With r2SCAN shifted to the HSE06 gap, we obtain for IrMgCa2O6 (C2/m) a long-wavelength refractive index of 2.49, an ion-clamped dielectric constant of 6.19, a 589 nm refractive index of 3.29, a static electronic birefringence of 0.108, a birefringence value (Δn) at λ = 589 nm of 0.560 and a photon energy hν at the 1 per micron onset of direct absorption of 2.00 eV.
Calculations on ordered Ba0.5Ca0.5Te (Pmmn) with r2SCAN+rVV10 shifted to the HSE06 gap yield a long-wavelength refractive index of 2.39, an ion-clamped dielectric constant of 5.72, a 589 nm refractive index of 2.60, a static electronic birefringence of 0.017, a birefringence value (Δn) at λ = 589 nm of 0.036 and a photon energy hν at the 1 per micron onset of direct absorption of 2.79 eV.
With r2SCAN+rVV10 shifted to the HSE06 gap, we obtain for BSeF (P3m1) a long-wavelength refractive index of 2.12, an ion-clamped dielectric constant of 4.49, a 589 nm refractive index of 2.19, a static electronic birefringence of 0.486, a birefringence value (Δn) at λ = 589 nm of 0.550 and an Abbe value of 23.
With r2SCAN+rVV10 shifted to the HSE06 gap, we obtain for NbAg2CsBr8 (P-1) a long-wavelength refractive index of 2.44, an ion-clamped dielectric constant of 5.94, a 589 nm refractive index of 2.35, a static electronic birefringence of 0.438, a birefringence value (Δn) at λ = 589 nm of 0.340 and a photon energy hν at the 1 per micron onset of direct absorption of 0.78 eV.
With r2SCAN+U shifted to the HSE06 gap, we obtain for CrMn2O4 (P-1) a long-wavelength refractive index of 2.17, an ion-clamped dielectric constant of 4.71, a 589 nm refractive index of 2.29, a static electronic birefringence of 0.107, a birefringence value (Δn) at λ = 589 nm of 0.138 and a photon energy hν at the 1 per micron onset of direct absorption of 2.51 eV.
Calculations on V2O5 (Fdd2) with r2SCAN shifted to the HSE06 gap yield a long-wavelength refractive index of 1.82, an ion-clamped dielectric constant of 3.32, a 589 nm refractive index of 1.88, a static electronic birefringence of 0.037, a birefringence value (Δn) at λ = 589 nm of 0.032 and an Abbe value of 18. In the lab, V2O5 (Pmmn) shows a refractive index of 2.42 and an electronic permittivity of 4.
Calculations on Fe2OsCl8 (P1) with r2SCAN+U+rVV10 shifted to the HSE06 gap yield a long-wavelength refractive index of 2.18, an ion-clamped dielectric constant of 4.76, a 589 nm refractive index of 2.04, a static electronic birefringence of 0.379, a birefringence value (Δn) at λ = 589 nm of 0.332 and a photon energy hν at the 1 per micron onset of direct absorption of 1.25 eV.
Calculations on Cd2CsCl5 (Cmcm) with r2SCAN+rVV10 shifted to the HSE06 gap yield a long-wavelength refractive index of 1.80, an ion-clamped dielectric constant of 3.25, a 589 nm refractive index of 1.84, a static electronic birefringence of 0.030, a birefringence value (Δn) at λ = 589 nm of 0.033 and an Abbe value of 35.
With r2SCAN shifted to the HSE06 gap, we obtain for NH4Y(SO4)2·H2O (P21/c) a long-wavelength refractive index of 1.60, an ion-clamped dielectric constant of 2.56, a 589 nm refractive index of 1.61, a static electronic birefringence of 0.024, a birefringence value (Δn) at λ = 589 nm of 0.026 and an Abbe value of 76.
Calculations on C16H13Cl2N3S (C2/c) with r2SCAN+rVV10 shifted to the HSE06 gap yield a long-wavelength refractive index of 1.93, an ion-clamped dielectric constant of 3.72, a 589 nm refractive index of 2.06, a static electronic birefringence of 0.580, a birefringence value (Δn) at λ = 589 nm of 0.796 and an Abbe value of 6.2.
Calculations on KTl2I3 (Immm) with r2SCAN shifted to the HSE06 gap + SOC yield a long-wavelength refractive index of 2.21, an ion-clamped dielectric constant of 4.87, a 589 nm refractive index of 2.38, a static electronic birefringence of 0.054, a birefringence value (Δn) at λ = 589 nm of 0.101 and an Abbe value of 7.8.
Calculations on Pu3Ba2O8 (C2/m) with r2SCAN shifted to the HSE06 gap yield a long-wavelength refractive index of 2.02, an ion-clamped dielectric constant of 4.06, a 589 nm refractive index of 2.13, a static electronic birefringence of 0.261, a birefringence value (Δn) at λ = 589 nm of 0.368 and a photon energy hν at the 1 per micron onset of direct absorption of 2.66 eV.
With r2SCAN+rVV10 shifted to the HSE06 gap, we obtain for Sb2OS2 (Cmc21) a long-wavelength refractive index of 3.31, an ion-clamped dielectric constant of 11.0, a 589 nm refractive index of 4.07, a static electronic birefringence of 0.482, a birefringence value (Δn) at λ = 589 nm of 0.880 and a photon energy hν at the 1 per micron onset of direct absorption of 1.15 eV. Measurements on Sb2OS2 (kermesite, P-1) find a refractive index of 2.75 (at 589 nm, anisotropic crystal).
Calculations on K5LiGe2O7 (P21/c) with r2SCAN shifted to the HSE06 gap yield a long-wavelength refractive index of 1.62, an ion-clamped dielectric constant of 2.62, a 589 nm refractive index of 1.64, a static electronic birefringence of 0.015, a birefringence value (Δn) at λ = 589 nm of 0.016 and an Abbe value of 47.
Calculations on K3TeF (Pm-3m) with r2SCAN+rVV10 shifted to the HSE06 gap yield a long-wavelength refractive index of 1.89, an ion-clamped dielectric constant of 3.59, a 589 nm refractive index of 1.98, an Abbe value of 14, a photon energy hν at the 1 per micron onset of direct absorption of 3.50 eV and a computed absorption onset relative to the band gap of 0.02 eV.
With r2SCAN shifted to the HSE06 gap, we obtain for ScTl2LiF6 (Fm-3m) a long-wavelength refractive index of 1.78, an ion-clamped dielectric constant of 3.19, a 589 nm refractive index of 1.82, an Abbe value of 35, a photon energy hν at the 1 per micron onset of direct absorption of 5.52 eV and a computed absorption onset relative to the band gap of 0.00 eV.
With r2SCAN+rVV10 shifted to the HSE06 gap, we obtain for C13H9N3O6S2 (P-1) a long-wavelength refractive index of 1.94, an ion-clamped dielectric constant of 3.76, a 589 nm refractive index of 2.07, a static electronic birefringence of 0.445, a birefringence value (Δn) at λ = 589 nm of 0.418 and a photon energy hν at the 1 per micron onset of direct absorption of 2.41 eV.
Calculations on HgSrCl6 (P-1) with r2SCAN+rVV10 shifted to the HSE06 gap yield a long-wavelength refractive index of 2.00, an ion-clamped dielectric constant of 3.99, a 589 nm refractive index of 2.13, a static electronic birefringence of 0.740, a birefringence value (Δn) at λ = 589 nm of 0.996 and a photon energy hν at the 1 per micron onset of direct absorption of 3.24 eV.
Calculations on Pu3ZnK4O12 (Im-3m) with r2SCAN shifted to the HSE06 gap yield a long-wavelength refractive index of 2.40, an ion-clamped dielectric constant of 5.77, a 589 nm refractive index of 3.64, a photon energy hν at the 1 per micron onset of direct absorption of 2.09 eV, a computed absorption onset relative to the band gap of 0.00 eV and a photon energy hν at the 10 per micron onset of direct absorption of 2.12 eV.
With r2SCAN+U shifted to the HSE06 gap, we obtain for KMnCl3 (P4/mbm) a long-wavelength refractive index of 1.72, an ion-clamped dielectric constant of 2.97, a 589 nm refractive index of 1.75, a static electronic birefringence of 0.003, a birefringence value (Δn) at λ = 589 nm of 0.003 and an Abbe value of 39.
Calculations on MgIn2O4 (P4122) with r2SCAN shifted to the HSE06 gap yield a long-wavelength refractive index of 1.92, an ion-clamped dielectric constant of 3.70, a 589 nm refractive index of 1.98, a static electronic birefringence of 0.002, a birefringence value (Δn) at λ = 589 nm of 0.002 and an Abbe value of 19.
With r2SCAN+rVV10 shifted to the HSE06 gap, we obtain for ThHgCl6 (R-3) a long-wavelength refractive index of 1.92, an ion-clamped dielectric constant of 3.70, a 589 nm refractive index of 1.97, a static electronic birefringence of 0.004, a birefringence value (Δn) at λ = 589 nm of 0.005 and an Abbe value of 25.
With r2SCAN+U shifted to the HSE06 gap, we obtain for SrMn2P4O14 (P-1) a long-wavelength refractive index of 1.72, an ion-clamped dielectric constant of 2.96, a 589 nm refractive index of 1.75, a static electronic birefringence of 0.114, a birefringence value (Δn) at λ = 589 nm of 0.139 and an Abbe value of 28.
With r2SCAN+rVV10 shifted to the HSE06 gap, we obtain for AgCuSr2Sb2 (P-6m2) a long-wavelength refractive index of 3.39, an ion-clamped dielectric constant of 11.5, a 589 nm refractive index of 4.41, a static electronic birefringence of 0.486, a birefringence value (Δn) at λ = 589 nm of 0.654 and a photon energy hν at the 1 per micron onset of direct absorption of 1.48 eV.
Calculations on VYO4 (I41/amd) with r2SCAN shifted to the HSE06 gap yield a long-wavelength refractive index of 2.03, an ion-clamped dielectric constant of 4.10, a 589 nm refractive index of 2.08, a static electronic birefringence of 0.168, a birefringence value (Δn) at λ = 589 nm of 0.182 and an Abbe value of 28. In the lab, it shows a refractive index of 1.97 (at 800 nm) and a size of the birefringence of 0.2225 (single crystal, at 633 nm, 298 K).
Calculations on MoFeO4 (P2/c) with r2SCAN+U shifted to the HSE06 gap yield a long-wavelength refractive index of 2.56, an ion-clamped dielectric constant of 6.53, a 589 nm refractive index of 2.75, a static electronic birefringence of 0.258, a birefringence value (Δn) at λ = 589 nm of 0.592 and a photon energy hν at the 1 per micron onset of direct absorption of 1.73 eV.
With r2SCAN+U shifted to the HSE06 gap, we obtain for K2Fe(SeO4)2·2H2O (P-1) a long-wavelength refractive index of 1.66, an ion-clamped dielectric constant of 2.75, a 589 nm refractive index of 1.68, a static electronic birefringence of 0.039, a birefringence value (Δn) at λ = 589 nm of 0.045 and an Abbe value of 42.
With r2SCAN shifted to the HSE06 gap, we obtain for Ni4Zr3Sb2As2 (I-42m) a long-wavelength refractive index of 4.09, an ion-clamped dielectric constant of 16.8, a 589 nm refractive index of 4.74, a static electronic birefringence of 0.121, a birefringence value (Δn) at λ = 589 nm of 0.163 and a photon energy hν at the 1 per micron onset of direct absorption of 1.36 eV.
Calculations on Ba2LaInO5 (Cmc21) with r2SCAN shifted to the HSE06 gap yield a long-wavelength refractive index of 1.98, an ion-clamped dielectric constant of 3.92, a 589 nm refractive index of 2.02, a static electronic birefringence of 0.054, a birefringence value (Δn) at λ = 589 nm of 0.058 and an Abbe value of 31.
With r2SCAN+rVV10 shifted to the HSE06 gap, we obtain for Ca3Se2S (Immm) a long-wavelength refractive index of 2.21, an ion-clamped dielectric constant of 4.90, a 589 nm refractive index of 2.31, a static electronic birefringence of 0.002, a birefringence value (Δn) at λ = 589 nm of 0.002 and an Abbe value of 17.
With r2SCAN shifted to the HSE06 gap + SOC, we obtain for Fr2NiPo2 (Immm) a long-wavelength refractive index of 2.83, an ion-clamped dielectric constant of 8.02, a 589 nm refractive index of 3.44, a static electronic birefringence of 0.910, a birefringence value (Δn) at λ = 589 nm of 1.880 and a photon energy hν at the 1 per micron onset of direct absorption of 1.40 eV.
With r2SCAN+rVV10 shifted to the HSE06 gap, we obtain for ThBr3Cl (C2/m) a long-wavelength refractive index of 2.00, an ion-clamped dielectric constant of 4.02, a 589 nm refractive index of 2.06, a static electronic birefringence of 0.044, a birefringence value (Δn) at λ = 589 nm of 0.051 and an Abbe value of 24.